{"compound": "tetragonal RbNa2Pa2O7", "space_group": "I4/mmm", "method": "r2SCAN meta-GGA", "Curie Weiss temperature [K]": 89}
{"compound": "LiGdS2", "space_group": "R-3m", "method": "r2SCAN meta-GGA", "Curie Weiss temperature [K]": -10}
{"compound": "monoclinic NiGa2VO6", "space_group": "C2/c", "method": "r2SCAN+U", "Curie Weiss temperature [K]": 21}
{"compound": "triclinic KNiH9C2O10", "space_group": "P-1", "method": "r2SCAN+U", "Curie Weiss temperature [K]": -1.6}
{"compound": "hexagonal KCoP3O9", "space_group": "P-6c2", "method": "r2SCAN+U", "Curie Weiss temperature [K]": -7.4}
{"compound": "triclinic Ag2PdAlF6", "space_group": "P-1", "method": "r2SCAN meta-GGA", "Curie Weiss temperature [K]": 0.82}
{"compound": "monoclinic Ca2CrVO6", "space_group": "P21/c", "method": "r2SCAN meta-GGA", "Curie Weiss temperature [K]": -265}
{"compound": "monoclinic Na2Mn2(C2O4)(SO3)2·2H2O", "space_group": "C2/c", "method": "r2SCAN+U+rVV10", "Curie Weiss temperature [K]": -17}
{"compound": "triclinic C24H24Cl6Cu2N4O8", "space_group": "P-1", "method": "r2SCAN+rVV10", "Curie Weiss temperature [K]": -99}
{"compound": "monoclinic Sr2CuRh3O8", "space_group": "Cm", "method": "r2SCAN+U", "Curie Weiss temperature [K]": 37}
{"compound": "monoclinic C8H10Mn3N8O10", "space_group": "P21/c", "method": "r2SCAN+rVV10", "Curie Weiss temperature [K]": -24}
{"compound": "trigonal CuNiAlF6", "space_group": "P-31c", "method": "r2SCAN+U", "Curie Weiss temperature [K]": -0.46}
{"compound": "Sr2FeTaO6", "space_group": "P21/c", "method": "r2SCAN+U", "Curie Weiss temperature [K]": -106}
{"compound": "triclinic V4O3F9", "space_group": "P1", "method": "r2SCAN+U", "Curie Weiss temperature [K]": 258}
{"compound": "rhombohedral LuCoO2", "space_group": "R-3m", "method": "r2SCAN+U", "Curie Weiss temperature [K]": -66}
{"compound": "tetragonal Egyptian blue", "space_group": "P4/ncc", "method": "r2SCAN+U", "Curie Weiss temperature [K]": -0.090}
{"compound": "K2MnSi3O8", "space_group": "P1", "method": "r2SCAN+U", "Curie Weiss temperature [K]": -1.1}
{"compound": "rhombohedral Na3Cr3SiSe8", "space_group": "R-3m", "method": "r2SCAN meta-GGA", "Curie Weiss temperature [K]": 52}
{"compound": "triclinic C10H24Mn2O14", "space_group": "P-1", "method": "r2SCAN+rVV10", "Curie Weiss temperature [K]": -5.8}